{"formula": "Mo₅As₄", "sg": "I4/m", "xc": "r2SCAN", "convex hull distance ΔE_hull [meV/atom]": 0.0, "atomization energy per atom [eV per atom]": 4.72, "DOS at the Fermi level [per eV per atom]": 0.41, "band value of the electronic specific heat coefficient [mJ/(mol K²)]": 8.64, "calculated density [g/cc]": 8.49}
{"formula": "Mg3Ir4Al", "sg": "P4/mmm", "xc": "r2SCAN", "convex hull distance ΔE_hull [meV/atom]": 57, "atomization energy per atom [eV per atom]": 5.18, "DOS at the Fermi level [per eV per atom]": 0.45, "band value of the electronic specific heat coefficient [mJ/(mol K²)]": 8.48, "calculated density [g/cc]": 12.54, "formation energy with SOC [eV per atom]": -0.503}
{"formula": "Al₃NiTe₄Br₄", "sg": "P1", "xc": "PBEsol+DMFT", "coefficient of the T-linear term in the electronic heat capacity [mJ/(mol K²)]": 26.94}
{"formula": "Pd₂Pt₅In", "sg": "Pbam", "xc": "r2SCAN", "convex hull distance ΔE_hull [meV/atom]": 17, "atomization energy per atom [eV per atom]": 5.12, "DOS at the Fermi level [per eV per atom]": 1.15, "band value of the electronic specific heat coefficient [mJ/(mol K²)]": 21.68, "calculated density [g/cc]": 17.31, "formation energy with SOC [eV per atom]": -0.231}